## Pnma TiSi(210) on P-3m1 PtSe2(0001), fit 2
r2SCAN+rVV10 results
work of separation: 0.796 J/m²
shortest distance across: 2.44 Å
contact potential: -0.461 eV

## cubic germanium(100)/orthorhombic Bi2TeO5(100) junction
r2SCAN+rVV10 results
work of separation: 0.761 J/m²
shortest distance across: 1.92 Å
interface dipole: 1.38 eV